Computed values

Zn3SnCd6S2Te8 [#1] by MACE-MPA-0 (machine-learned potential) -> unit-cell volume (Z = 1) 658.5 Å³
La2PtPdAs2 [#187] by r2SCAN -> unit-cell volume (6 atoms) 134.9 Å³
ordered HgS0.25Se0.25Te0.5 [#156] by Stillinger-Weber (force field) -> unit-cell volume (16 atoms) 478.6 Å³, volume per atom 29.91 Å³
Ir3Rh5Sn4 [#6] by PBEsol -> unit-cell volume (Z = 1) 187.4 Å³
Ge3N4 (germanium nitride) [#220] by PET-MAD-S 1.6 (machine-learned potential) -> unit-cell volume (Z = 4) 314.6 Å³
ZnSiP2 (zinc silicon phosphide) [#156] by PBE -> unit-cell volume (Z = 1) 78.25 Å³, volume per atom 19.56 Å³
Ca2Pd4CuSb3 [#115] by r2SCAN -> unit-cell volume 211.3 Å³, number of atoms in the cell 10
NbP (niobium phosphide) [#62] by PBEsol -> unit-cell volume 126.8 Å³, number of atoms in the cell 8
In3GaN4 [Pm] by GFN1-xTB (tight binding) -> unit-cell volume 128.8 Å³, number of atoms in the cell 8
Ir2Si3 [#116] by PBEsol -> unit-cell volume (20 atoms) 286.6 Å³, volume per atom 14.33 Å³
Sc3Zn2Ga [#164] by r2SCAN -> unit-cell volume (Z = 1) 111.0 Å³
Pb2Ge2SeSTe2 [#6] by N12 (remark: doubtful: the cells may differ in a second way, such as a distortion that only some of them made, so their differences needn't come from the stated change) -> unit-cell volume 225.2 Å³, number of formula units Z 1
ordered YCdAl0.25Ga0.75 [#44] by PET-OMat-S (machine-learned potential) -> unit-cell volume (24 atoms) 546.1 Å³, volume per atom 22.75 Å³
LiZrRhPb [#216] by r2SCAN -> unit-cell volume (Z = 4) 277.7 Å³
Cd8ZrTi7O24 [R3] by r²SCANh -> unit-cell volume (hexagonal axes) 1374 Å³, number of formula units Z 3
ordered In0.25Al0.75Sb0.25As0.75 [#25] by PBEsol+D3(BJ) -> unit-cell volume (8 atoms) 199.1 Å³
Ti4Cr2In3C3 [#15] by r2SCAN -> unit-cell volume (48 atoms) 690.7 Å³
NiAs-type magnesium telluride by HSEsol -> unit-cell volume (4 atoms) 102.4 Å³, volume per atom 25.60 Å³
BaTeO3 (barium tellurite) [#40] by r2SCAN -> unit-cell volume 377.4 Å³, number of formula units Z 4
alpha-MoSi2 [I4/mmm] by BLYP -> unit-cell volume 85.50 Å³, number of atoms in the cell 6, volume per atom 14.25 Å³
Mg3CuO4 [#221] by PBEsol -> unit-cell volume (8 atoms) 74.48 Å³
W2MoNi [#225] by BEEF-vdW -> unit-cell volume 239.0 Å³, number of atoms in the cell 16
Ca3Pd2 [#127] by r2SCAN -> unit-cell volume 252.1 Å³, number of formula units Z 2
Pb5SiC2 [R3m] by BLYP -> unit-cell volume (hexagonal axes, 24 atoms) 739.3 Å³, volume per atom 30.80 Å³
Ta6CN5 [#10] by PBEsol -> unit-cell volume 126.8 Å³, number of atoms in the cell 12
Zr3Nb5N2 [#129] by r2SCAN -> unit-cell volume 323.0 Å³, number of formula units Z 2, volume per atom 16.15 Å³
Ba3Y2Cu2PtO10 [#12] by r2SCAN -> unit-cell volume 517.7 Å³, number of formula units Z 2, volume per atom 14.38 Å³
Ti8PbGe3 [Imm2] by r²SCAN+SOC -> unit-cell volume 393.6 Å³, number of formula units Z 2
Sr3Pt2Bi3 [Cmcm] by r²SCAN+rVV10 -> unit-cell volume (32 atoms) 902.1 Å³, volume per atom 28.19 Å³
CoSF [P3m1] by r²SCAN+rVV10 -> unit-cell volume 40.53 Å³, number of atoms in the cell 3
Al4PAs3 [Amm2] by LDA -> unit-cell volume 352.7 Å³, number of formula units Z 2
Zr2Ta2SiGe [Imma] by HSE06 -> unit-cell volume 438.9 Å³, number of atoms in the cell 24